1. Cu3P in P-3m1: r2SCAN meta-GGA CIELAB lightness L* 78, a* coordinate in CIELAB color space 0.00, CIELAB b* 6, CIE 1976 a,b chroma 6
2. β′-TaRu: r2SCAN meta-GGA CIELAB lightness L* 76, a* coordinate in CIELAB color space 2, CIELAB b* -6, CIE 1976 a,b chroma 6
3. Cu2Te3 in C2/m: r²SCAN+rVV10 CIELAB lightness L* 83, a* coordinate in CIELAB color space 0.00, CIELAB b* 7, CIE 1976 a,b chroma 7
4. Sr2Zn3AlSi4 in P-4m2: r2SCAN meta-GGA CIELAB lightness L* 75, a* coordinate in CIELAB color space 0.00, CIELAB b* -5, CIE 1976 a,b chroma 5
5. Ta3W in Cmmm, no. 65: r2SCAN meta-GGA CIELAB lightness L* 75, a* coordinate in CIELAB color space 1, CIELAB b* 0.00, CIE 1976 a,b chroma 1
6. PdCu5Al2 in Pbam, no. 55: r2SCAN meta-GGA CIELAB lightness L* 80, CIELAB b* 12, CIE 1976 a,b chroma 15
7. CaHf2ZrN4 in Imma: r2SCAN meta-GGA CIELAB lightness L* 75, a* coordinate in CIELAB color space 13, CIELAB b* 69, CIE 1976 a,b chroma 71
8. La5Ge2P2 in Cmce, no. 64: r²SCAN+rVV10 CIELAB lightness L* 68, a* coordinate in CIELAB color space 2, CIELAB b* -2, CIE 1976 a,b chroma 3
9. DyRhBi in P-62m, no. 189: r2SCAN meta-GGA CIELAB lightness L* 72, a* coordinate in CIELAB color space 3, CIELAB b* -3, CIE 1976 a,b chroma 4
10. Ba2PdGaAl6 in R-3m, no. 166: r2SCAN meta-GGA CIELAB lightness L* 82, a* coordinate in CIELAB color space -2, CIELAB b* -3, CIE 1976 a,b chroma 4
11. TaRhPtCu in I-4m2: r2SCAN meta-GGA CIELAB lightness L* 77, a* coordinate in CIELAB color space -2, CIELAB b* -2, CIE 1976 a,b chroma 3
12. LaMgCuSn2 in I-4m2, no. 119: r2SCAN meta-GGA CIELAB lightness L* 78, a* coordinate in CIELAB color space -1, CIELAB b* 3, CIE 1976 a,b chroma 3